Simulation summary

r²SCAN gives Pd2Au5Zn5 (space group C2/m) a formation energy relative to the convex hull of 73 meV atom⁻¹, a cohesion energy of 2.98 eV per atom, a density of states at the Fermi level of 0.27 per eV per atom, a Sommerfeld parameter γ from the bare DOS at EF of 7.6 mJ/(mol K²), a density of 13.21 g/cc and a SOC-corrected formation energy of -0.256 eV per atom. r²SCAN predicts that Ti₄BTe₂ (space group I4/m, no. 87) has a formation energy relative to the convex hull of 51 meV atom⁻¹, a cohesion energy of 4.92 eV per atom, a density of states at the Fermi level of 0.31 per eV per atom, a Sommerfeld parameter γ from the bare DOS at EF of 5.04 mJ/(mol K²), a density of 6.10 g/cc and a SOC-corrected formation energy of -0.704 eV per atom. r²SCAN predicts that ReUB₄ (space group Cmmm, no. 65) has a formation energy relative to the convex hull of 0.0 meV atom⁻¹, a density of states at the Fermi level of 0.33 per eV per atom, a Sommerfeld parameter γ from the bare DOS at EF of 4.74 mJ/(mol K²), a density of 12.55 g/cc and a SOC-corrected formation energy of -0.595 eV per atom. r²SCAN gives LaV6Sn6 (space group P6/mmm) a formation energy relative to the convex hull of 24 meV atom⁻¹, a cohesion energy of 4.23 eV per atom, a density of states at the Fermi level of 0.53 per eV per atom, a Sommerfeld parameter γ from the bare DOS at EF of 16.4 mJ/(mol K²), a density of 7.38 g/cc and a SOC-corrected formation energy of -0.266 eV per atom. r²SCAN gives Zn₂CaSr (space group Fm-3m, no. 225) a formation energy relative to the convex hull of 57 meV atom⁻¹, a cohesion energy of 1.89 eV per atom, a density of states at the Fermi level of 0.70 per eV per atom, a Sommerfeld parameter γ from the bare DOS at EF of 6.60 mJ/(mol K²) and a density of 3.99 g/cc. r²SCAN gives Ag₃Mg₅ (space group I4/mcm, no. 140) a formation energy relative to the convex hull of 18 meV atom⁻¹, a cohesion energy of 2.30 eV per atom, a density of states at the Fermi level of 0.17 per eV per atom, a Sommerfeld parameter γ from the bare DOS at EF of 3.28 mJ/(mol K²) and a density of 4.78 g/cc. r²SCAN predicts that Sn₂AuP (space group R-3m, no. 166) has a formation energy relative to the convex hull of 35 meV atom⁻¹, a cohesion energy of 3.39 eV per atom, a density of states at the Fermi level of 0.30 per eV per atom, a Sommerfeld parameter γ from the bare DOS at EF of 2.80 mJ/(mol K²), a density of 8.72 g/cc and a SOC-corrected formation energy of -0.056 eV per atom. r²SCAN gives Ti₃Te (space group Pm-3m, no. 221) a formation energy relative to the convex hull of 114 meV atom⁻¹, a cohesion energy of 4.41 eV per atom, a density of states at the Fermi level of 0.87 per eV per atom, a Sommerfeld parameter γ from the bare DOS at EF of 8.20 mJ/(mol K²), a density of 6.36 g/cc and a SOC-corrected formation energy of -0.322 eV per atom.